Simulation summary

MnRuSe2 (P-4m2, tetragonal) was studied in r2SCAN+rVV10 (remark: doubtful), where its unit cell volume equals 82.80 Å³, its number of atoms in the cell equals 4 and its volume per atom equals 20.70 Å³.
LiAu6Cd (P4/mmm, tetragonal) was studied in AM05, where its unit cell volume (Z = 1) equals 134.9 Å³.
MoCo2Al3 (P4/mmm) was studied in DFT-PBEsol, where its unit cell volume (Z = 1) equals 74.99 Å³.
Mg3ZnSe4 (R-3m) was studied in r2SCAN+D3(BJ), where its unit cell volume (hexagonal axes, 24 atoms) equals 471.9 Å³ and its volume per atom equals 19.66 Å³.
Within DFT-r2SCAN, ScGa3O6 (Cm, monoclinic) is found to have a unit cell volume (20 atoms) of 212.8 Å³ and a volume per atom of 10.64 Å³.
BaLi3 (Pmmm, orthorhombic) was studied in MS-PBEl, where its unit cell volume (4 atoms) equals 129.0 Å³.
Within PET-OMat-S (machine-learned potential), ruthenium metal (R-3m, rhombohedral) is found to have a unit cell volume (hexagonal axes) of 124.2 Å³ and a number of atoms in the cell of 9.
Within DFT-r2SCAN, Zr2Mo (Fd-3m, cubic) is found to have a unit cell volume (96 atoms) of 1973 Å³.
SnSi3O8 (Immm, orthorhombic) was studied in DFT-PBE, where its unit cell volume equals 220.0 Å³ and its number of atoms in the cell equals 24.
Sc5Sb3 (Pnma) was studied in DFT-r2SCAN, where its unit cell volume equals 745.6 Å³ and its number of formula units Z equals 4.
TaVB4 (P6/mmm, hexagonal) was studied in DFT-PBEsol, where its unit cell volume equals 50.16 Å³ and its number of formula units Z equals 1.
NbTe3 (P2_1/m, monoclinic) was studied in r2SCAN+rVV10, where its unit cell volume equals 218.8 Å³ and its number of formula units Z equals 2.